First-principles data

According to r²SCAN, hexagonal Zr9W4B (P63/mmc) has an average interband contribution to Im(ε) in the 800–2500 nm range of 49.
According to r²SCAN, a (101)-oriented orthorhombic Ca3Au3In surface (Pnma) (top layer Ca, then Ca and Ca) has a workfunction of 2.77 eV.
At the r²SCAN level, cubic Cs2AgPbF6 (Fm-3m) shows a density of states at the Fermi level of 0.16 per eV per atom.
According to r2SCAN+SOC, a (100)-oriented orthorhombic Ta3WMo2 surface (Cmmm) (slab thickness = 6.9 Å) has a surface energy per unit area of 2.91 J/m².
According to r²SCAN, hexagonal TiNi7 (P-6m2) has a magnetization M of 0.30 μB/atom.
At the r2SCAN+U level, monoclinic CaCo(AsO4)F (C2/c) shows a 2p orbital population per O atom (occupied states) of 5.1, an occupied O 2p band centre relative to the VBM of -3.16 eV, a 2p orbital population per F atom (occupied states) of 5.7 and an occupied F 2p band centre relative to the VBM of -4.54 eV.
According to HSE06, triclinic C10H18CaO5 (P-1) has a computed VBM–CBM gap of 7.00 eV.
At the r2SCAN+rVV10 level, monoclinic Ba2LaS3 (C2/m) shows an unscreened free-carrier plasma energy ħω_p of 3.37 eV, a lowest plasmon energy of 1.49 eV, a width of the transparency window above the plasmon of 1.99 eV, an α_s (opaque sample) of 66 %, a daylight transmittance of a 10 nm film of 93 % and a spectral width of the hyperbolic regime of 0.00 eV.
At the r²SCAN level, tetragonal CrMnPd4Ga2 (P4/mmm) shows a L* of 80, a color coordinate a* of -3, a colour coordinate b* of 6 and a C* (CIELAB color) of 7.
According to r2SCAN+rVV10, cubic Ca (100) on a cubic LaS (100) substrate has a work of separation of 0.735 J/m², a shortest nearest-neighbour distance across the interface of 2.87 Å and a contact potential difference of 0.835 eV.
According to r²SCAN, tetragonal MgRh2As (P4/mmm) has a real dielectric function ε_1(633 nm) of 4.3 and an imaginary permittivity ε″ at 633 nm of 21.
At the AM05 level, cubic ZnCu7 (Fm-3m) shows a formation energy of -0.05 eV per atom.
At the r²SCAN level, orthorhombic La2AuZnGe2 (Pmm2) shows a saturation magnetisation μ_0M_s of 0.023 T and a spin polarization ratio at the Fermi level of 5 %.
According to r²SCAN, La6MgSn (P4/mmm) has a K_0 of 34 GPa.
According to r²SCAN, S-MgCuAl2 has a dν/dP of the highest-wavenumber mode of 5.4 cm-1/GPa, a Grüneisen parameter of the highest-frequency mode of 1.40, a γ_min for phonon modes with ω ≥ 50 cm-1 of 1.21 and a bulk modulus of elasticity of 87 GPa.
According to MACE-MPA-0 (machine-learned potential), CrGa2 (P6/mmm) has a formation energy of 0.14 eV per atom.